DFT results

1. orthorhombic Ba5GaRh2O11 (space group Pnma): r2SCAN shifted to the HSE06 gap direct absorption onset at α = 10 μm⁻¹ 1.22 eV, ideal solar cell efficiency η (thickness L = 0.5 μm, direct absorption) 28.1 %
2. cubic Ca3Rh2Ge3O12 (space group Ia-3d): r2SCAN shifted to the HSE06 gap direct absorption onset at α = 10 μm⁻¹ 4.02 eV, direct contribution to the absorption coefficient at 589 nm 0.00 per μm, ideal solar cell efficiency η (thickness L = 0.5 μm, direct absorption) 0.2 %
3. Ca3Mo2Si3O12 (space group Ia-3d): r2SCAN+U shifted to the HSE06 gap direct absorption onset at α = 10 μm⁻¹ 6.28 eV, direct contribution to the absorption coefficient at 589 nm 0.00 per μm, ideal solar cell efficiency η (thickness L = 0.5 μm, direct absorption) 0.2 %
4. cubic Cs2LiBiBr6 (space group Fm-3m): r2SCAN+rVV10 shifted to the HSE06 gap direct absorption onset at α = 10 μm⁻¹ 4.16 eV, direct contribution to the absorption coefficient at 589 nm 0.00 per μm, ideal solar cell efficiency η (thickness L = 0.5 μm, direct absorption) 0.0 %
5. (NH4)2PtCl6 (space group Fm-3m): r2SCAN+rVV10 shifted to the HSE06 gap direct absorption onset at α = 10 μm⁻¹ 3.96 eV, direct contribution to the absorption coefficient at 589 nm 0.00 per μm, ideal solar cell efficiency η (thickness L = 0.5 μm, direct absorption) 1.4 %
6. cubic ThNH (space group F-43m): r2SCAN shifted to the HSE06 gap direct absorption onset at α = 10 μm⁻¹ 4.25 eV, direct contribution to the absorption coefficient at 589 nm 0.00 per μm, ideal solar cell efficiency η (thickness L = 0.5 μm, direct absorption) 0.0 %
7. cubic Sr2LaSbO6 (space group Fm-3m): r2SCAN shifted to the HSE06 gap direct absorption onset at α = 10 μm⁻¹ 6.73 eV, direct contribution to the absorption coefficient at 589 nm 0.00 per μm, ideal solar cell efficiency η (thickness L = 0.5 μm, direct absorption) 0.0 %
8. cubic Cs2RbIrCl6 (space group Fm-3m): r2SCAN+rVV10 shifted to the HSE06 gap direct absorption onset at α = 10 μm⁻¹ 5.90 eV, direct contribution to the absorption coefficient at 589 nm 0.00 per μm, ideal solar cell efficiency η (thickness L = 0.5 μm, direct absorption) 0.0 %
9. NH4Br (space group P-43m): r2SCAN+rVV10 shifted to the HSE06 gap direct absorption onset at α = 10 μm⁻¹ 6.32 eV, direct contribution to the absorption coefficient at 589 nm 0.00 per μm, ideal solar cell efficiency η (thickness L = 0.5 μm, direct absorption) 0.0 %
10. monoclinic Li4FeIrO6 (space group C2): r2SCAN+U shifted to the HSE06 gap direct absorption onset at α = 10 μm⁻¹ 1.54 eV
11. cubic Cs2SrPbCl6 (space group Fm-3m): r2SCAN shifted to the HSE06 gap with spin–orbit coupling direct absorption onset at α = 10 μm⁻¹ 4.61 eV, direct contribution to the absorption coefficient at 589 nm 0.00 per μm, ideal solar cell efficiency η (thickness L = 0.5 μm, direct absorption) 0.0 %
12. trigonal Rb3Ag2CaF9 (space group P-3m1): r2SCAN shifted to the HSE06 gap direct absorption onset at α = 10 μm⁻¹ 1.00 eV, ideal solar cell efficiency η (thickness L = 0.5 μm, direct absorption) 23.6 %
13. cubic PbY2O4 (space group Fd-3m): r2SCAN shifted to the HSE06 gap direct absorption onset at α = 10 μm⁻¹ 4.13 eV, direct contribution to the absorption coefficient at 589 nm 0.00 per μm, ideal solar cell efficiency η (thickness L = 0.5 μm, direct absorption) 0.0 %
14. cubic CsSnBO3 (space group P2_13): r2SCAN shifted to the HSE06 gap direct absorption onset at α = 10 μm⁻¹ 4.62 eV, direct contribution to the absorption coefficient at 589 nm 0.00 per μm, ideal solar cell efficiency η (thickness L = 0.5 μm, direct absorption) 0.0 %
15. Rb2MgGeCl6 (space group Fm-3m): r2SCAN+rVV10 shifted to the HSE06 gap direct absorption onset at α = 10 μm⁻¹ 4.46 eV, direct contribution to the absorption coefficient at 589 nm 0.00 per μm, ideal solar cell efficiency η (thickness L = 0.5 μm, direct absorption) 0.0 %
16. triclinic C26H28O4 (space group P-1): r2SCAN+rVV10 shifted to the HSE06 gap direct absorption onset at α = 10 μm⁻¹ 3.59 eV, direct contribution to the absorption coefficient at 589 nm 0.00 per μm, ideal solar cell efficiency η (thickness L = 0.5 μm, direct absorption) 1.4 %
17. triclinic BaBr4 (space group P-1): r2SCAN+rVV10 shifted to the HSE06 gap direct absorption onset at α = 10 μm⁻¹ 3.30 eV, direct contribution to the absorption coefficient at 589 nm 0.00 per μm, ideal solar cell efficiency η (thickness L = 0.5 μm, direct absorption) 3.0 %
18. cubic RbLi3Cd4F12 (space group Im-3): r2SCAN shifted to the HSE06 gap direct absorption onset at α = 10 μm⁻¹ 7.18 eV, direct contribution to the absorption coefficient at 589 nm 0.00 per μm, ideal solar cell efficiency η (thickness L = 0.5 μm, direct absorption) 0.0 %
19. cubic K6NiBr8 (space group Fm-3m): r2SCAN+U+rVV10 shifted to the HSE06 gap direct absorption onset at α = 10 μm⁻¹ 4.38 eV, direct contribution to the absorption coefficient at 589 nm 0.00 per μm, ideal solar cell efficiency η (thickness L = 0.5 μm, direct absorption) 0.0 %